TiSn₂S₅Se (P3m1, #156) was studied in MACE-MPA-0+D3(BJ) (machine-learned potential), where its lowest ω_opt(Γ) (< 0 if imaginary) equals 24.08 cm⁻¹. Within DFT-r2SCAN, TmCuAl (P-62m) is found to have a superconducting gap Δ neglecting 4f magnetic moments of 0.034 meV, a London penetration depth in the absence of 4f moments of 55 nm, a superconducting ξ with 4f magnetism excluded of 2100 nm, an electronic specific heat coefficient γ including electron-phonon enhancement of 5.6 mJ/(K² mol of formula units), a sum of the spin-up and spin-down DOS at the Fermi energy of 0.57 per eV per atom and a free-carrier plasma frequency of 4.3 eV. Within r2SCAN+rVV10 with HSE06 band edges, the point defect V_H in C₂₀H₄₄Li₂N₄ (P1̄, #2) (site 2i at 0.46 0.12 0.08, in equilibrium with the phases into which the crystal would decompose) (remark: further charges may be stable) is found to have a ΔEf(q = 0) with the Fermi energy at the VBM of 1.54 eV and a ΔEf(q = -1) with the Fermi energy at the VBM of 4.06 eV. Within r2SCAN+U, CaGe2VO7 (C2) is found to have a calculated VBM–CBM gap of 1.50 eV. CaAg₄Ga₂ (P4₂/mnm, #136) was studied in DFT-r2SCAN, where its hyperbolic bandwidth equals 0.00 eV and its mean interband ε″ (800–2500 nm) equals 45. Sc₃ZrCo₈ (R3m, #160) was studied in DFT-r2SCAN, where its magnetization equals 0.57 T and its P(EF) equals -44 %. Within DFT (LDA), Nb2Au4Cd3 (P-3m1) is found to have a mean density of states in a window of roughly ±0.2 eV centred on EF of 0.610 states/eV per atom. C on Bi's site in Ti2Ni2AlBi (I-42d) was studied in r2SCAN with HSE06 band edges (remark: further charges may be stable), where its number of unpaired electrons (q = 0) equals 1 and its number of unpaired electrons (q = -1) equals 0.00. OsBeSi (Fdd2, #43) was studied in DFT-r2SCAN, where its calculated VBM–CBM gap equals 1.26 eV. Within DFT-r2SCAN, PtAu₂Zn (P4/mmm, #123) is found to have a C11 of 233 GPa, a C12 of 142 GPa, a C13 of 153 GPa, a C33 of 234 GPa, a C44 of 77.1 GPa and a C66 of 46.2 GPa. SrLaCo (Cmcm, #63) was studied in DFT-r2SCAN (remark: without LO-TO splitting), where its maximum zone-center phonon frequency (no LO-TO splitting) equals 225 cm⁻¹. Within DFT-HSE06, PdBr₄Cl (P1̄, #2) is found to have a calculated direct gap Eg^dir of 1.50 eV.